Task: estimate the r²SCAN+U+rVV10 result for LiFe2I6 (C2/c).
Answer: energy above hull 81 meV/atom, density 4.24 g/cm³ and formation energy with spin-orbit coupling -0.497 eV/atom

Q: What does r2SCAN meta-GGA give for a random alloy of LaIn0.5Y0.5O3 (Pnma)?
A: The volume is 15 Å³ per atom.

Task: estimate the r2SCAN meta-GGA result for CaSnS3 (Pnma).
Answer: volume 22 Å³ per atom

Q: What does r2SCAN meta-GGA give for ZnTiO3 (P-1)?
A: The elastic constant (C44) is 22.5 GPa, the elastic constant (C55) is 26.2 GPa, the elastic constant (C66) is 26.8 GPa, the elastic constant (C14) is -11.3 GPa, the elastic constant (C15) is -17.0 GPa and the elastic constant (C16) is 17.9 GPa.